We ran r2SCAN+rVV10 on monoclinic KPbPSe4 in P21/m and found that its Se 4p orbital occupancy per atom is 4.6 and its mean energy of the filled selenium 4p states measured from the valence band edge is -1.95 eV.
We ran r2SCAN+rVV10 on BaGeF6 (01-12) (R-3m) with a Hf (10-10) (P63/mmc) overlayer (remark: this method failed a lab check: work of separation) and found that its work of separation is 1.73 J/m2.